Calculated properties

La3CoO (Pnma, orthorhombic) / DFT (r2SCAN) / unit-cell volume (Z = 4) 460.6 Å³
CaC2-type lutetium dicarbide (I4/mmm, tetragonal) / PET-OMat (a learned potential that was trained on PBE), at its own relaxed structure and not DFT's / unit-cell volume (6 atoms) 76.62 Å³